Calculated properties

Q: What does r2SCAN meta-GGA give for SrZnAsF (space group #129)?
A: The net moment is 0.00 μB per atom.